compound; space group; functional; wavenumber of the lowest-lying optical phonon at the Brillouin zone centre (negative if imaginary) [cm^-1]; average ε_∞; static refractive index n(0) averaged over directions
Au₂HgCl₃I; P1, No. 1; r2SCAN; 25.54; 4.640; 2.154
Cs₂SnCl₅I; I4mm, No. 107; r2SCAN; 30.91; 2.928; 1.711